NiIr4ZnGa2 [P4/mmm]
functional: r²SCAN
N_3d(EF) of Ni in states/(eV·Ni atom): 0.99
N_5d(EF) of Ir in states/(eV·Ir atom): 0.40
N_3d(EF) of Zn in states/(eV·Zn atom): 0.011
N_4s(EF) of Ga in states/(eV·Ga atom): 0.016
N_4p(EF) of Ga in states/(eV·Ga atom): 0.094

Ca8MgPd2 [C2/m, monoclinic]
functional: r²SCAN
N_3d(EF) of Ca in states/(eV·Ca atom): 0.68
N_4d(EF) of Pd in states/(eV·Pd atom): 0.079

Ag2MgZn4 [Cm, monoclinic]
functional: r²SCAN
N_4d(EF) of Ag in states/(eV·Ag atom): 0.033
N_3d(EF) of Zn in states/(eV·Zn atom): 0.004

Hf2Pt9Zn [P4/mmm]
functional: r²SCAN
N_5d(EF) of Hf in states/(eV·Hf atom): 0.12
N_5d(EF) of Pt in states/(eV·Pt atom): 0.63
N_3d(EF) of Zn in states/(eV·Zn atom): 0.005

Ga3LaZn3 [P21/m, monoclinic]
functional: r²SCAN
N_5d(EF) of La in states/(eV·La atom): 0.45
N_4f(EF) of La in states/(eV·La atom): 0.11
N_3d(EF) of Zn in states/(eV·Zn atom): 0.010
N_4s(EF) of Ga in states/(eV·Ga atom): 0.040
N_4p(EF) of Ga in states/(eV·Ga atom): 0.29

CoNi3Pt [P21/m, monoclinic]
functional: r²SCAN
N_3d(EF) of Co in states/(eV·Co atom): 0.89
N_3d(EF) of Ni in states/(eV·Ni atom): 1.31
N_5d(EF) of Pt in states/(eV·Pt atom): 0.73

Ce2N6Sr3U [C2/m, monoclinic]
functional: r²SCAN
N_4d(EF) of Sr in states/(eV·Sr atom): 0.14
N_5d(EF) of Ce in states/(eV·Ce atom): 0.088
N_4f(EF) of Ce in states/(eV·Ce atom): 3.52
N_6d(EF) of U in states/(eV·U atom): 0.040
N_5f(EF) of U in states/(eV·U atom): 0.070
N_2p(EF) of N in states/(eV·N atom): 0.013

Ag2F9PdRb3 [P-3m1, trigonal]
functional: r²SCAN
N_4d(EF) of Ag in states/(eV·Ag atom): 0.43
N_4d(EF) of Pd in states/(eV·Pd atom): 0.49
N_2p(EF) of F in states/(eV·F atom): 0.089

AgRu4Ti5 [P4/mmm, tetragonal]
functional: r²SCAN
N_3d(EF) of Ti in states/(eV·Ti atom): 0.66
N_4d(EF) of Ru in states/(eV·Ru atom): 0.18
N_4d(EF) of Ag in states/(eV·Ag atom): 0.10

BaIr2Ga3 [Cmcm]
functional: r²SCAN
N_5d(EF) of Ba in states/(eV·Ba atom): 0.42
N_5d(EF) of Ir in states/(eV·Ir atom): 0.45
N_4s(EF) of Ga in states/(eV·Ga atom): 0.028
N_4p(EF) of Ga in states/(eV·Ga atom): 0.25

AlCu [I41/amd, tetragonal]
functional: r²SCAN
N_3d(EF) of Cu in states/(eV·Cu atom): 0.12
N_3p(EF) of Al in states/(eV·Al atom): 0.25

Ge3Ir4La2Y [P-4m2, tetragonal]
functional: r²SCAN
N_5d(EF) of La in states/(eV·La atom): 0.54
N_4f(EF) of La in states/(eV·La atom): 0.074
N_4d(EF) of Y in states/(eV·Y atom): 0.52
N_5d(EF) of Ir in states/(eV·Ir atom): 0.33
N_4s(EF) of Ge in states/(eV·Ge atom): 0.032
N_4p(EF) of Ge in states/(eV·Ge atom): 0.32

AgGa3Sc2 [P3m1, trigonal]
functional: r²SCAN
N_3d(EF) of Sc in states/(eV·Sc atom): 0.41
N_4d(EF) of Ag in states/(eV·Ag atom): 0.039
N_4s(EF) of Ga in states/(eV·Ga atom): 0.017
N_4p(EF) of Ga in states/(eV·Ga atom): 0.11

O6RhTl3 [R-3, rhombohedral]
functional: r²SCAN
N_6s(EF) of Tl in states/(eV·Tl atom): 0.004
N_6p(EF) of Tl in states/(eV·Tl atom): 0.009
N_4d(EF) of Rh in states/(eV·Rh atom): 0.50
N_2p(EF) of O in states/(eV·O atom): 0.044

Ti3TaNi2 [P4/mmm]
functional: r²SCAN
N_3d(EF) of Ti in states/(eV·Ti atom): 1.28
N_5d(EF) of Ta in states/(eV·Ta atom): 0.49
N_3d(EF) of Ni in states/(eV·Ni atom): 0.63

BaPd2Sb2 [P21/m]
functional: r²SCAN+rVV10
N_5d(EF) of Ba in states/(eV·Ba atom): 0.43
N_4d(EF) of Pd in states/(eV·Pd atom): 0.32
N_5s(EF) of Sb in states/(eV·Sb atom): 0.046
N_5p(EF) of Sb in states/(eV·Sb atom): 0.53

MgRh3Sr3 [Cmcm, orthorhombic]
functional: r²SCAN
N_4d(EF) of Sr in states/(eV·Sr atom): 0.18
N_4d(EF) of Rh in states/(eV·Rh atom): 0.52

CuRhTe4 [P2/m, monoclinic]
functional: r²SCAN+rVV10
N_3d(EF) of Cu in states/(eV·Cu atom): 0.14
N_4d(EF) of Rh in states/(eV·Rh atom): 0.29
N_5s(EF) of Te in states/(eV·Te atom): 0.018
N_5p(EF) of Te in states/(eV·Te atom): 0.35

Sc3ZnO [P63/m]
functional: r²SCAN
N_3d(EF) of Sc in states/(eV·Sc atom): 0.44
N_3d(EF) of Zn in states/(eV·Zn atom): 0.014
N_2p(EF) of O in states/(eV·O atom): 0.015

CoCuPd6 [Fm-3m, cubic]
functional: r²SCAN
N_3d(EF) of Co in states/(eV·Co atom): 1.99
N_4d(EF) of Pd in states/(eV·Pd atom): 0.98
N_3d(EF) of Cu in states/(eV·Cu atom): 0.28

CaScPd2As2 [P63/mmc]
functional: r²SCAN
N_3d(EF) of Ca in states/(eV·Ca atom): 0.14
N_3d(EF) of Sc in states/(eV·Sc atom): 0.29
N_4d(EF) of Pd in states/(eV·Pd atom): 0.25
N_4s(EF) of As in states/(eV·As atom): 0.014
N_4p(EF) of As in states/(eV·As atom): 0.37

Sc2MoC2 [C2/c]
functional: r²SCAN
N_3d(EF) of Sc in states/(eV·Sc atom): 0.61
N_4d(EF) of Mo in states/(eV·Mo atom): 0.69
N_2p(EF) of C in states/(eV·C atom): 0.14

Y4Co2In5 [P2/m]
functional: r²SCAN
N_4d(EF) of Y in states/(eV·Y atom): 0.56
N_3d(EF) of Co in states/(eV·Co atom): 0.51
N_5s(EF) of In in states/(eV·In atom): 0.034
N_5p(EF) of In in states/(eV·In atom): 0.37

CsCl-type MnHg [Pm-3m]
functional: r²SCAN
N_3d(EF) of Mn in states/(eV·Mn atom): 0.51
N_5d(EF) of Hg in states/(eV·Hg atom): 0.016

Fe8GeTi3 [R3m, rhombohedral]
functional: r²SCAN
N_3d(EF) of Ti in states/(eV·Ti atom): 0.52
N_3d(EF) of Fe in states/(eV·Fe atom): 0.45
N_4s(EF) of Ge in states/(eV·Ge atom): 0.026
N_4p(EF) of Ge in states/(eV·Ge atom): 0.38

Ir6Ga3Sn2B2 [P-62m]
functional: r²SCAN
N_5d(EF) of Ir in states/(eV·Ir atom): 0.30
N_4s(EF) of Ga in states/(eV·Ga atom): 0.029
N_4p(EF) of Ga in states/(eV·Ga atom): 0.14
N_5s(EF) of Sn in states/(eV·Sn atom): 0.029
N_5p(EF) of Sn in states/(eV·Sn atom): 0.18
N_2p(EF) of B in states/(eV·B atom): 0.11

LaAgO3 [R-3c]
functional: r²SCAN
N_4d(EF) of Ag in states/(eV·Ag atom): 0.28
N_5d(EF) of La in states/(eV·La atom): 0.018
N_4f(EF) of La in states/(eV·La atom): 0.008
N_2p(EF) of O in states/(eV·O atom): 0.15

MnFe5 [Cm]
functional: r²SCAN
N_3d(EF) of Mn in states/(eV·Mn atom): 0.36
N_3d(EF) of Fe in states/(eV·Fe atom): 0.60

Cr3Pd12V [P4/mmm, tetragonal]
functional: r²SCAN
N_3d(EF) of V in states/(eV·V atom): 1.71
N_3d(EF) of Cr in states/(eV·Cr atom): 1.32
N_4d(EF) of Pd in states/(eV·Pd atom): 0.91

Ge4Pd2Y3 [C2/m, monoclinic]
functional: r²SCAN
N_4d(EF) of Y in states/(eV·Y atom): 0.46
N_4d(EF) of Pd in states/(eV·Pd atom): 0.20
N_4s(EF) of Ge in states/(eV·Ge atom): 0.020
N_4p(EF) of Ge in states/(eV·Ge atom): 0.23

B4Fe3Mg [Cmcm, orthorhombic]
functional: r²SCAN
N_3d(EF) of Fe in states/(eV·Fe atom): 0.56
N_2p(EF) of B in states/(eV·B atom): 0.080

MgHf2TiN4 [Imma]
functional: r²SCAN
N_5d(EF) of Hf in states/(eV·Hf atom): 0.30
N_3d(EF) of Ti in states/(eV·Ti atom): 1.09
N_2p(EF) of N in states/(eV·N atom): 0.091